{"formula": "Rh4Ge3As", "sg": "Pm", "xc": "r²SCAN", "cell volume V (Z = 1) [Å³]": 121.8, "volume per atom [Å³]": 15.22}
{"formula": "Ta2NbO7F", "sg": "Cmmm", "xc": "r²SCAN", "cell volume V (22 atoms) [Å³]": 265.3}
{"formula": "MgZnO2", "sg": "Cmmm", "xc": "LDA", "cell volume V [Å³]": 194.3, "number of formula units Z": 4, "volume per atom [Å³]": 12.14}
{"formula": "Hg3SSeTe", "sg": "P3m1", "xc": "r²SCAN", "cell volume V [Å³]": 362.7, "number of formula units Z": 2}
{"formula": "Ni2CoIn3", "sg": "Cmmm", "xc": "PBEsol", "cell volume V (12 atoms) [Å³]": 200.6}
{"formula": "Hf3Nb3Al2C4", "sg": "P3m1", "xc": "PBEsol", "cell volume V (Z = 1) [Å³]": 168.9, "volume per atom [Å³]": 14.08}
{"formula": "alpha-ThSi2-type lanthanum disilicide", "sg": "I41/amd", "xc": "r²SCAN", "cell volume V [Å³]": 262.3, "number of formula units Z": 4}
{"formula": "VIr2Pt", "sg": "Ama2", "xc": "r²SCAN", "cell volume V (16 atoms) [Å³]": 224.3, "volume per atom [Å³]": 14.02}
{"formula": "AuSnBi", "sg": "P3m1", "xc": "PET-OMat-S (machine-learned potential)", "cell volume V [Å³]": 82.54, "number of formula units Z": 1, "volume per atom [Å³]": 27.51}
{"formula": "InGaTe", "sg": "P3m1", "xc": "vdW-DF3-opt2", "cell volume V (Z = 1) [Å³]": 84.16}
{"formula": "Rb4LiCl5", "sg": "I4/m", "xc": "r2SCAN+rVV10", "cell volume V [Å³]": 1156, "number of formula units Z": 4}
{"formula": "caesium platinide", "sg": "Pnma", "xc": "PBE", "cell volume V (Z = 4) [Å³]": 504.2}
{"formula": "BeCd3S4", "sg": "I-42m", "xc": "MS1", "cell volume V (Z = 2) [Å³]": 356.7}
{"formula": "Ni2AgPt4", "sg": "Imm2", "xc": "r²SCAN", "cell volume V (14 atoms) [Å³]": 203.0}
{"formula": "Li16La7Co8InH64", "sg": "P-3m1", "xc": "r²SCAN", "cell volume V [Å³]": 817.9, "number of formula units Z": 1}
{"formula": "Mg2Nb11Sb3", "sg": "Pmm2", "xc": "r2SCAN+rVV10", "cell volume V [Å³]": 294.2, "number of atoms in the cell": 16}
{"formula": "W3Zr4MoSi8", "sg": "Pm", "xc": "LDA", "cell volume V [Å³]": 244.9, "number of atoms in the cell": 16}
{"formula": "Sc2MoPt9", "sg": "P4/mmm", "xc": "r²SCAN", "cell volume V (Z = 1) [Å³]": 187.4}
{"formula": "K2LiAs", "sg": "Cmcm", "xc": "LDA", "cell volume V [Å³]": 446.2, "number of atoms in the cell": 16}
{"formula": "K2LiScBr6", "sg": "Fm-3m", "xc": "r2SCAN+rVV10", "cell volume V [Å³]": 1175, "number of atoms in the cell": 40}
{"formula": "Sr5GeAs2", "sg": "Pnma", "xc": "r²SCAN", "cell volume V [Å³]": 1237, "number of atoms in the cell": 32}
{"formula": "KFeRuO4", "sg": "I-4", "xc": "PBE", "cell volume V [Å³]": 250.9, "number of atoms in the cell": 14}
{"formula": "In2VF6", "sg": "C2/m", "xc": "PBEsol", "cell volume V (18 atoms) [Å³]": 292.2}
{"formula": "LaCuAuGa2", "sg": "Imm2", "xc": "r²SCAN", "cell volume V (10 atoms) [Å³]": 197.1}
{"formula": "Sr5Ti2N6", "sg": "C2/c", "xc": "HSE06+D3", "cell volume V [Å³]": 911.0, "number of atoms in the cell": 52, "volume per atom [Å³]": 17.52}
{"formula": "KMg2Cd2Bi3", "sg": "R-3m", "xc": "PBEsol+D3(BJ)", "cell volume V (hexagonal axes, 24 atoms) [Å³]": 713.2, "volume per atom [Å³]": 29.72}
{"formula": "In5P4Sb", "sg": "Imm2", "xc": "r2SCAN+D4", "cell volume V (20 atoms) [Å³]": 542.9}
{"formula": "PtGe2", "sg": "Pnnm", "xc": "PET-MAD-S 1.6 (machine-learned potential)", "cell volume V (6 atoms) [Å³]": 106.9, "volume per atom [Å³]": 17.81}
{"formula": "Pd2CuAl3", "sg": "P-3m1", "xc": "EAM (force field)", "cell volume V [Å³]": 92.97, "number of formula units Z": 1}
{"formula": "scheelite holmium lithium fluoride", "xc": "r2SCAN+rVV10", "cell volume V (24 atoms) [Å³]": 276.2}
{"formula": "CsAg2VSeS3", "sg": "P1", "xc": "r2SCAN+rVV10", "cell volume V [Å³]": 214.4, "number of formula units Z": 1}
{"formula": "Li3Ca3Cu2P2", "sg": "R3m", "xc": "PBE", "cell volume V (hexagonal axes, 30 atoms) [Å³]": 590.7, "volume per atom [Å³]": 19.69}